First-principles data

Co₂RhSb₃ [P6₃/mmc, #194] was studied in DFT (PBEsol), where its magnetic moment equals 0.00 Bohr magnetons per atom.

Within r2SCAN+rVV10, Ce₄C₂IBr₄ [C2/m, #12] is found to have a magnetic moment of 0.03 Bohr magnetons per atom.

Ni₂InGe [P2₁/c, #14] was studied in DFT (r2SCAN), where its magnetic moment equals 0.00 Bohr magnetons per atom.

B2 NiMn [Pm3̄m, #221] was studied in rSCAN, where its magnetic moment equals 2.37 Bohr magnetons per atom.